First-principles data

Calculations on skippenite (Bi2Se2Te) (R-3m) with PBE+D3(BJ) yield a volume of the unit cell (hexagonal axes, Z = 3) of 447.0 Å³ and a volume per atom of 29.80 Å³.
With r²SCAN, we obtain for BaZrO3 (barium zirconate) (P21/m) a volume of the unit cell (Z = 2) of 219.1 Å³ and a volume per atom of 21.91 Å³.
Calculations on MgZn2O3 (P-3m1) with HSE06 yield a volume of the unit cell (12 atoms) of 115.8 Å³ and a volume per atom of 9.650 Å³.
With r2SCAN+rVV10, we obtain for Sn3O4F4 (P-4m2) a volume of the unit cell (11 atoms) of 140.8 Å³.
With TPSS, we obtain for Hf3ZrN2 (Amm2) a volume of the unit cell of 186.5 Å³ and a number of formula units Z of 2.
Calculations on HfGeO4 (I41/a) with BLYP yield a volume of the unit cell (Z = 4) of 264.4 Å³.
Calculations on ordered GeS0.5Se0.5 (Amm2) with LDA yield a volume of the unit cell (8 atoms) of 158.0 Å³ and a volume per atom of 19.75 Å³.
With MS2, we obtain for hexagonal yttrium disilicide a volume of the unit cell of 56.54 Å³ and a number of formula units Z of 1.
With r²SCAN, we obtain for Y2Ru3Si5 (Ibam) a volume of the unit cell of 648.4 Å³ and a number of atoms in the cell of 40.
Calculations on InGaB3As5 (Cm) with r2SCAN+D3(BJ)-ATM yield a volume of the unit cell (20 atoms) of 352.6 Å³ and a volume per atom of 17.63 Å³.
With GFN1-xTB (tight binding), we obtain for Ge7Si (R3m) a volume of the unit cell (hexagonal axes) of 577.5 Å³ and a number of formula units Z of 3.
Calculations on CoO (cobalt(II) oxide) (I-4m2) with PBE yield a volume of the unit cell of 45.62 Å³ and a number of atoms in the cell of 4.
With PBEsol, we obtain for half-Heusler lanthanum platinum bismuthide (F-43m) a volume of the unit cell (Z = 4) of 323.7 Å³.
Calculations on Rb2CoCl5 (P4/mmm) with r2SCAN+U yield a volume of the unit cell (8 atoms) of 237.7 Å³.
With PET-OMat-S (machine-learned potential), we obtain for HfCuGa (P-62m) a volume of the unit cell (9 atoms) of 144.9 Å³.
With r2SCAN+rVV10, we obtain for LiMoCl4 (P2/m) a volume of the unit cell (Z = 1) of 128.9 Å³ and a volume per atom of 21.48 Å³.
With r²SCAN, we obtain for Nb3W4Mo4 (C2/m) a volume of the unit cell of 358.2 Å³, a number of formula units Z of 2 and a volume per atom of 16.28 Å³.
With PBE+D3(BJ), we obtain for otavite (CdCO3) (R-3c) a volume of the unit cell (hexagonal axes) of 350.6 Å³, a number of formula units Z of 6 and a volume per atom of 11.69 Å³.
Calculations on 4H-silicon carbide with LDA yield a volume of the unit cell (8 atoms) of 81.05 Å³ and a volume per atom of 10.13 Å³.
Calculations on ScYAlN3 (Imm2) with LDA yield a volume of the unit cell (12 atoms) of 133.9 Å³.
Calculations on HgCdGa (I4mm) with r2SCAN+rVV10 yield a volume of the unit cell (6 atoms) of 128.1 Å³.
With EAM (force field), we obtain for NiCuAl5 (R3m) a volume of the unit cell (hexagonal axes) of 321.0 Å³ and a number of formula units Z of 3.
Calculations on Mg3Sn13 (Im-3m) with PBE yield a volume of the unit cell (32 atoms) of 856.3 Å³.
With rigid-ion Morse (force field), we obtain for BaCu2O2 (I41/amd) (remark: doubtful: it relaxed to a cell whose proportions differ from the given one's by over 8%) a volume of the unit cell of 320.9 Å³, a number of formula units Z of 4 and a volume per atom of 16.05 Å³.
Calculations on Na4AuI2Cl (P2/m) with r²SCAN yield a volume of the unit cell of 231.6 Å³, a number of atoms in the cell of 8 and a volume per atom of 28.95 Å³.
With r2SCAN+rVV10, we obtain for Cs2CuBr4 (cesium tetrabromocuprate) (Pnma) a volume of the unit cell of 1010 Å³, a number of atoms in the cell of 28 and a volume per atom of 36.08 Å³.
Calculations on CuAlTiSe4 (I-4) with SCAN yield a volume of the unit cell of 337.4 Å³, a number of formula units Z of 2 and a volume per atom of 24.10 Å³.
Calculations on W5Mo2C7 (Cm) with PET-OMAD-S (machine-learned potential) yield a volume of the unit cell (Z = 2) of 287.8 Å³.
Calculations on KNbWO6 (Ima2) with r²SCAN yield a volume of the unit cell (Z = 4) of 568.8 Å³.
With r²SCAN, we obtain for Hf3Ru2Ir (P4/mmm) a volume of the unit cell of 102.2 Å³, a number of atoms in the cell of 6 and a volume per atom of 17.03 Å³.
Calculations on Sn3Pb3Si2 (P3m1) with PET-OMAD-S (machine-learned potential) yield a volume of the unit cell (8 atoms) of 262.9 Å³.
With r2SCAN+U, we obtain for KNaMo2F6 (I4/mmm) a volume of the unit cell of 360.8 Å³ and a number of formula units Z of 2.